First-principles data

We ran r2SCAN on ScCoBN [P4/nmm] and found that its Curie Weiss temperature is 12 K.
When CsRbOs2O8 [C2/m, monoclinic] is calculated with r2SCAN+rVV10, the Curie Weiss temperature is 2.7 K.
When La3MgIn3 [C2/m, monoclinic] is calculated with r2SCAN, the Curie Weiss temperature is 30 K.
When CuMgGeO4 [Imma, orthorhombic] is calculated with r2SCAN+U, the Curie Weiss temperature is 37 K.
When Y6Cu2In [Immm, orthorhombic] is calculated with r2SCAN, the Curie Weiss temperature is 14 K.
When ZrCoGe [Pnma, orthorhombic] is calculated with r2SCAN, the Curie Weiss temperature is 269 K.
We ran r2SCAN+U on SrV3O8 [C2/m] and found that its Curie Weiss temperature is 2.2 K.
We ran r2SCAN on SrRh [Pnma, orthorhombic] and found that its Curie Weiss temperature is 159 K.
When V6AuSb [Pm-3, cubic] is calculated with r2SCAN (remark: With all its spins parallel, the crystal lies 45 meV per spin above this order in r2SCAN, which is far less than in the model. So its spins don't follow the model, and none of these values can be relied on), the Curie Weiss temperature is -1410 K.